Task: estimate the DFT (PBEsol) result for rock-salt strontium telluride.
Answer: volume of the conventional unit cell 289.3 Å³ and number of atoms in the cell 8

Q: What does r2SCAN+D3(BJ) give for VMo3Te2S6 [Pm, no. 6]?
A: The volume of the conventional unit cell (Z = 1) is 238.4 Å³.

Task: estimate the revPBE result for rhombohedral Bi2Se3 [R-3m] (remark: it relaxed far from the starting structure).
Answer: volume of the conventional unit cell (hexagonal axes, Z = 3) 598.8 Å³

Q: What does HSE06 hybrid DFT give for BaZrWO6 [P312, no. 149]?
A: The volume of the conventional unit cell (Z = 1) is 142.9 Å³.

Task: estimate the r2SCAN meta-GGA result for SiSeS [P21/c].
Answer: volume of the conventional unit cell 321.7 Å³ and number of atoms in the cell 12

Task: estimate the DFT (PBEsol) result for RbNaAg4Au2S4 [C2/m, no. 12].
Answer: volume of the conventional unit cell 614.6 Å³ and number of formula units Z 2

Task: estimate the HSE06 hybrid DFT result for cubic germanium monosulfide [Fm-3m, no. 225].
Answer: volume of the conventional unit cell 157.7 Å³ and number of formula units Z 4

Q: What does r2SCAN meta-GGA give for TiBeP [Pnma, no. 62]?
A: The volume of the conventional unit cell is 142.3 Å³, the number of atoms in the cell is 12 and the volume per atom is 11.86 Å³.